Simulation summary

NiGa₂ZrN₄ (space group P3̄m1) | r²SCAN | net magnetic moment: 0.18 μB/formula unit
PtPdNi₅ (space group Imm2) | OFR2 (remark: another spin order may be lower) | net magnetic moment: 4.13 μB/formula unit
AlGe₃N₅ (space group P2₁) | r²SCAN | net magnetic moment: 0.00 μB/formula unit
PdCrO2 (space group R-3m) | rev-vdW-DF2 (remark: in its own antiferromagnetic order) | net magnetic moment: 0.00 μB/formula unit
Li₂Ba₂TcO₆ (space group R3̄m) | r²SCAN | net magnetic moment: 1.00 μB/formula unit
BaY4Ge3Si2O17 (space group P-1) | HSE | net magnetic moment: 0.00 μB/formula unit
BaBi(CO₃)₂ (space group C2/c) | r²SCAN | net magnetic moment: 0.00 μB/formula unit
Y3Co4B4N3 (space group I4/mmm) | r²SCAN | net magnetic moment: 0.00 μB/formula unit